r2SCAN+rVV10 run on (NH4)2MoO4 [C2/m, #12] finished: energy above hull = 0.0 meV/atom, cohesive energy = 4.08 eV/atom, density = 2.34 g/cm³; vs measured: (NH4)2MoO4 (monoclinic): density 2.27 g/cm³
r2SCAN run on Sr2GdPaO6 [Fm-3m, #225] finished: distance to the next valence band of its spin = 0.00 eV
r2SCAN run on ordered In1.5Ga0.5O3 [R-3, #148], (10-11) surface, a half-occupied layer of Ga termination above O finished: filled surface states above valence top = 1.08 eV, tensile surface stress averaged over directions = 0.8 N/m
Stillinger-Weber (force field) run on Zn7S3Te4 [Imm2] (remark: without LO-TO splitting) finished: highest zone-center phonon frequency = 457 cm-1
PBEsol+D3(BJ) run on antifluorite Mg2Si, (110) in-plane biaxial strain of -1.5% finished: lowest optical phonon at the zone centre (negative if imaginary) = 274.3 cm⁻¹
r2SCAN run on Mg3VIr4 [P4/mmm] finished: unscreened plasma energy of free electrons = 4.90 eV, least unscreened plasma energy over polarisations = 4.54 eV, lowest plasmon = 16.67 eV, sunlight absorbed by an opaque piece = 41 %, daylight through a 10 nm film = 14 %, width of hyperbolic range = 0.00 eV
r2SCAN run on LuAg5F8 [I-4, #82] finished: electrons per atom (filled shells, Ag 4d) = 9.9, band centre from the valence band top (filled shells, Ag 4d) = -1.30 eV, electrons per atom (filled shells, Lu 5d) = 1.0, band centre from the valence band top (filled shells, Lu 5d) = -4.69 eV, electrons per atom (filled shells, Lu 4f) = 14, band centre from the valence band top (filled shells, Lu 4f) = -2.13 eV
r2SCAN run on WMo2O6 [P42/mnm, #136] finished: formation energy = -2.05 eV/atom
r2SCAN with HSE06 band edges run on 4H-SiC [P63mc], La on Si's site, site 2a at 0 0 0 finished: transition level above valence band (+2/+1) = 0.34 eV, transition level below conduction band (+2/+1) = 2.81 eV, transition level above valence band (+1/0) = 0.77 eV, transition level below conduction band (+1/0) = 2.38 eV, transition level above valence band (0/-1) = 1.30 eV, transition level below conduction band (0/-1) = 1.84 eV
r2SCAN run on YVGe [P4/nmm, #129] finished: nearest neighbours (V–Ge) = 2.60 Å, nearest neighbours (Y–Ge) = 2.91 Å
r2SCAN+U run on CaW2O6 [C2/m, #12] finished: electron mass (along b) = 2.3 m_e, electron mass (at 6° from a) = 3.6 m_e, electron mass (at 6° from the normal to the ab plane) = 8.0 m_e
r2SCAN run on Pt12Al3Sb [P4/mmm, #123] finished: field gradient Vzz (Sb) = 6.97 ×10²¹ V/m², field gradient's asymmetry (Sb) = 0.00, quadrupole coupling size (Sb) = 91.5 MHz, highest NQR line (Sb) = 27.5 MHz